Computed values

Compound; Symmetry; Functional; Y 4d electron count per atom (filled states); Mean energy of the filled yttrium 4d states measured from the Fermi level [eV]; Zn 3d electron count per atom (filled states); Mean energy of the filled zinc 3d states measured from the Fermi level [eV]
Ca4YZn5; #123; r2SCAN; 2.7; -1.69; 10; -7.16